DFT results

MnNi2 [C2/m, no. 12]; r2SCAN meta-GGA (remark: not the ground state); average Ni-site bond length (12 nearest neighbors): 2.537 angstrom
Ni7Cu2 [C2/m, no. 12]; r2SCAN meta-GGA; average Ni-site bond length (12 nearest neighbors): 2.470 angstrom